Computed values

Ag8Ga in I4/mmm
functional: r²SCAN
cell volume V: 308.3 Å³
number of atoms in the cell: 18

tetragonal Al₂AgLiSe₄ in #121
functional: r2SCAN+rVV10
cell volume: 373.9 Å³
number of atoms in the cell: 16
volume per atom: 23.37 Å³